CdNH2I (space group Pmma, #51) was studied in r2SCAN+rVV10, where its field gradient Vzz (H) equals 3.58 ×10²¹ V/m², its field gradient's asymmetry (H) equals 0.07, its quadrupole coupling size (H) equals 0.248 MHz, its highest NQR line (H) equals 0.190 MHz, its field gradient Vzz (I) equals 5.35 ×10²¹ V/m² and its field gradient's asymmetry (I) equals 0.91.